Computed values

crystal & symmetry & case & theory & maximum power factor divided by relaxation time at 300 K [×10¹⁰ W/(m K² s)] & maximum power factor divided by relaxation time at 600 K [×10¹⁰ W/(m K² s)] & maximum power factor divided by relaxation time at 900 K [×10¹⁰ W/(m K² s)] \\
\hline
monoclinic SrMo₂O₄(AsO₄)₂ & P2₁/c & electrons as charge carriers & HSE06 + SOC & 11 & 24 & 33 \\